We ran r²SCAN + SOC on n-type carriers in trigonal ordered Hg0.5Cd0.5Te (space group P3m1) (remark: The undoped crystal's own electrons and holes change the coefficient by 10 μV/K or more up to 10¹⁸ per cm³ at 600 K and up to 10¹⁹ at 900 K, and the second set's often at heavier doping and lower temperature too. Those values hang on the gap, and on giving electrons and holes the same relaxation time. r2SCAN usually makes a gap too narrow. HSE06 gives these bands a gap of 0.34 eV) and found that its thermoelectric power at 300 K and a carrier density of 1e+18 cm⁻³ is -87 uV/K and its thermoelectric power at 300 K and a carrier density of 1e+19 cm⁻³ is -40 uV/K.
When holes in beta-zirconium diiodide is calculated with r²SCAN + SOC (remark: The undoped crystal's own electrons and holes change the coefficient by 10 μV/K or more up to 10¹⁸ per cm³ at 300 K, up to 10²⁰ at 600 K and up to 10²⁰ at 900 K, and the second set's often at heavier doping and lower temperature too. Those values, of which some even have their sign reversed, hang on the gap, and on giving electrons and holes the same relaxation time. r2SCAN usually makes a gap too narrow. HSE06 gives these bands a gap of 0.65 eV), the thermoelectric power at 300 K and a carrier density of 1e+18 cm⁻³ is 430 uV/K, the thermoelectric power at 300 K and a carrier density of 1e+19 cm⁻³ is 328 uV/K, the thermoelectric power at 300 K and a carrier density of 1e+20 cm⁻³ is 152 uV/K and the thermoelectric power at 300 K and a carrier density of 1e+21 cm⁻³ is 42 uV/K.